First-principles data

According to PBEsol+DMFT, MoPt in Pmma (+1.2% shear strain between [010] and [001]) has a coefficient of the T-linear term in the electronic heat capacity of 3.788 mJ/(mol K²).